Calculated properties

Au (111) (Fm3̄m) on Ba₂MgWO₆ (111) (Fm3̄m) / r2SCAN+rVV10 (remark: this method failed a lab check: work of separation) / work of separation 0.860 J/m²
InGaP₂ (100) (P4̄m2) [zincblende (110)] on Ca₃SiO (100) (Pnma) / r2SCAN+rVV10 / work of separation 1.49 J/m² / shortest interatomic distance across the interface 2.50 angstrom
P63/mmc Mg(0001) on P63/mmc Ti2AlN(0001) / r2SCAN+rVV10 / work of separation 2.66 J/m² / shortest interatomic distance across the interface 2.77 angstrom / contact potential difference (CPD) -1.03 eV
ZrTe₂ (0001) (P3̄m1) on CaMg₂As₂ (0001) (P3̄m1) / r2SCAN+rVV10 (remark: this method failed a lab check: work of separation) / work of separation 0.48 J/m²
I41/amd MoB(001) on Ia-3 AgSbF6(100) / r2SCAN+rVV10 (remark: this method failed a lab check: work of separation) / work of separation 0.919 J/m²
Ag (111)/Sr-terminated SrVO₃ (001) / r2SCAN+rVV10 / work of separation 0.90 J/m² / work of adhesion (lesser of the work of separation and twice the metal surface energy) 0.90 J/m² / contact angle θ 106 °
Fm-3m NaBr(100) on R-3m RbHoSe2(10-11) / r2SCAN+rVV10 / work of separation 0.238 J/m² / shortest interatomic distance across the interface 2.84 angstrom / interface dipole potential 0.583 eV
ScAlO₃ (001) (Pnma) on HfO₂ (100) (P4₂/nmc) / r2SCAN+rVV10 / work of separation 2.22 J/m² / shortest interatomic distance across the interface 2.05 angstrom / interface dipole potential 0.949 eV
Ru₅Si₃ (010) (Pbam) on MgSiAs₂ (110) (I4̄2d) / r2SCAN+rVV10 (remark: this method failed a lab check: work of separation) / work of separation 2.67 J/m²
CoO (100) (Fm3̄m) on InP (100) (F4̄3m) / r2SCAN+rVV10 / work of separation 0.988 J/m² / shortest interatomic distance across the interface 2.22 angstrom / interface dipole potential -0.430 eV
Ir (001)/ZrO2-terminated BaZrO₃ (001) / r2SCAN+rVV10 (remark: this method failed a lab check: a work of adhesion's change between two substrates) / work of separation 1.88 J/m² / work of adhesion (lesser of the work of separation and twice the metal surface energy) 1.88 J/m² / contact angle θ 118 °
W (110)/PtSi (210) / r2SCAN+rVV10 / work of separation 3.74 J/m² / work of adhesion (lesser of the work of separation and twice the metal surface energy) 3.74 J/m² / contact angle θ 93 ° / interfacial spacing d 1.89 angstrom
NaMgF₃ (010) (Pnma) on HfO₂ (110) (Fm3̄m) / r2SCAN+rVV10 / work of separation 1.33 J/m² / shortest interatomic distance across the interface 1.99 angstrom / interface dipole potential 0.15 eV
Al (100) (Fm3̄m) on AuZn (100) (Pm3̄m) / r2SCAN+rVV10 / work of separation 2.52 J/m² / shortest interatomic distance across the interface 2.47 angstrom / contact potential difference (CPD) -0.652 eV
ZrMo₂ (111) (Fd3̄m) on SnSe (100) (Pnma) / r2SCAN+rVV10 (remark: this method failed a lab check: work of separation) / work of separation 2.75 J/m²
I4/mmm TiAl3(001) on R-3m YOF(0001) / r2SCAN+rVV10 (remark: this method failed a lab check: work of separation) / work of separation 0.582 J/m²
Ir(111) on Al-ended Ti2AlC(0001) (211 MAX structure) / r2SCAN+rVV10 (remark: this method failed its lab check) / work of separation 4.69 J/m² / work of adhesion (lesser of the work of separation and twice the metal surface energy) 4.69 J/m² / contact angle θ 52 °
ScPtSb (100) (F4̄3m) on Ge (100) (Fd3̄m) / r2SCAN+rVV10 / work of separation 1.61 J/m² / shortest interatomic distance across the interface 2.42 angstrom / interface dipole potential -0.356 eV
CoSn (0001) (P6/mmm) on Cu (100) (Fm3̄m), lattice match 4 / r2SCAN+rVV10 / work of separation 3.26 J/m² / shortest interatomic distance across the interface 2.34 angstrom / contact potential difference (CPD) 0.136 eV
WTe₂ (001) (Pmn2₁) on CdAs₂ (100) (I4₁22) / r2SCAN+rVV10 (remark: this method failed a lab check: work of separation) / work of separation 0.35 J/m²
C2/c YNbO4(010) on Fm-3m SrO(100) / r2SCAN+rVV10 / work of separation 1.09 J/m² / shortest interatomic distance across the interface 2.33 angstrom / interface dipole potential 2.50 eV
Ag (111)/WO₂ (100) / r2SCAN+rVV10 / work of separation 1.16 J/m² / work of adhesion (lesser of the work of separation and twice the metal surface energy) 1.16 J/m² / contact angle θ 94 ° / interfacial spacing d 2.14 angstrom
P-6m2 WC(10-10) on I-42d ZnGeAs2(100) / r2SCAN+rVV10 (remark: this method failed a lab check: work of separation) / work of separation 1.75 J/m²
CoSi₂ (111) (Fm3̄m) on MgCu₂ (111) (Fd3̄m) / r2SCAN+rVV10 / work of separation 2.97 J/m² / shortest interatomic distance across the interface 2.23 angstrom / contact potential difference (CPD) 0.73 eV
LuRh₂ (111) (Fd3̄m) on Ru (0001) (P6₃/mmc) / r2SCAN+rVV10 / work of separation 4.92 J/m² / shortest interatomic distance across the interface 2.65 angstrom / contact potential difference (CPD) 0.0526 eV
NbRu (110) (P4/mmm) on Y₂SiO₅ (201̄) (C2/c) / r2SCAN+rVV10 (remark: this method failed a lab check: work of separation) / work of separation 1.94 J/m²
Cu (001)/Ta-terminated tungsten carbide-structured TaN (101̄2) / r2SCAN+rVV10 / work of separation 3.81 J/m² / work of adhesion (lesser of the work of separation and twice the metal surface energy) 3.81 J/m² / contact angle θ 28 ° / interfacial spacing d 1.78 angstrom
Pmn21 Cu2HgSiS4(110) on I41/a BaAu2O4(100) / r2SCAN+rVV10 / work of separation 1.55 J/m² / shortest interatomic distance across the interface 1.63 angstrom / interface dipole potential -0.75 eV
Ta₂B (001) (I4/mcm) on Zr₃Te (100) (I4̄) / r2SCAN+rVV10 / work of separation 3.22 J/m² / shortest interatomic distance across the interface 2.33 angstrom / contact potential difference (CPD) 2.12 eV
TiRe (110) (Pm3̄m) on Ni₃B (011) (Pnma) / r2SCAN+rVV10 / work of separation 5.14 J/m² / shortest interatomic distance across the interface 2.15 angstrom / contact potential difference (CPD) -0.11 eV
PrMg (111) (Pm3̄m) on Rh (111) (Fm3̄m) / r2SCAN+rVV10 / work of separation 3.68 J/m² / shortest interatomic distance across the interface 2.71 angstrom / contact potential difference (CPD) -2.83 eV
Ia-3 Ho2O3(110) on Cc Ga2Se3(010) / r2SCAN+rVV10 / work of separation 1.39 J/m² / shortest interatomic distance across the interface 1.85 angstrom / interface dipole potential -2.37 eV